## BeCN2 (R3m)
r²SCAN results
total spin moment: 0.00 μB/formula unit

## Bi7PdZr3 (Pnma)
r²SCAN results
total spin moment: 0.00 μB/formula unit

## Ga2MoO5 (C2/m)
r²SCAN results
total spin moment: 0.00 μB/formula unit

## B2CTa3 (Cmmm)
r²SCAN results
total spin moment: 0.00 μB/formula unit

## 3R-CS2Ta2
optB86b-vdW results
total spin moment: 0.00 μB/formula unit

## CoMoNiS4 (I-4)
r²SCAN+rVV10 results
remark: the magnetic order is undecided
total spin moment: 1.00 μB/formula unit

## Co7Cu5 (P3m1)
r²SCAN results
remark: another spin order may be lower
total spin moment: 12.14 μB/formula unit

## tavorite FLiO4PV
HSE results
remark: the magnetic order is undecided
total spin moment: 2.0 μB/formula unit